When Mg2HgI6 in C2/m, no. 12 is calculated with r²SCAN+rVV10, the cell volume is 632.4 Å³, the number of atoms in the cell is 18 and the volume per atom is 35.13 Å³.
When Ta4CoP in P4/mcc is calculated with r2SCAN, the volume of the conventional unit cell is 185.4 Å³, the number of atoms in the cell is 12 and the volume per atom is 15.45 Å³.
We ran r2SCAN on La3NiIr2 in Pnma, no. 62 and found that its conventional cell volume (Z = 4) is 575.8 Å³.
We ran PET-OMAD-S (machine-learned potential) on Ge11Sn3 in Cm, no. 8 and found that its unit cell volume is 704.8 Å³ and its number of atoms in the cell is 28.
We ran EAM (force field) on CoPdNi6 in P4/mmm and found that its unit-cell volume (8 atoms) is 91.89 Å³.
We ran r2SCAN on Ca5Y in P4/mmm, no. 123 and found that its cell volume (Z = 1) is 246.9 Å³.
When MoSiC2 in P-4m2, no. 115 is calculated with vdW-DF-cx, the cell volume V (Z = 1) is 47.53 Å³.
When Pd5Pt3 in R-3m, no. 166 is calculated with r2SCAN, the unit cell volume (hexagonal axes) is 361.2 Å³ and the number of formula units Z is 3.
When LuSi2NbO8 in I-4, no. 82 is calculated with r2SCAN, the unit-cell volume (Z = 2) is 234.9 Å³.
We ran PBEsol+D3(BJ) on HInO2 in R3m, no. 160 (remark: doubtful) and found that its unit cell volume (hexagonal axes, 12 atoms) is 130.4 Å³.
When HfZr5Si3 in Amm2, no. 38 is calculated with PET-MAD-S 1.6 (machine-learned potential), the volume of the conventional unit cell is 354.8 Å³, the number of formula units Z is 2 and the volume per atom is 19.71 Å³.
When NaAlVO4 in I-4 is calculated with PBEsol, the cell volume (Z = 2) is 205.0 Å³.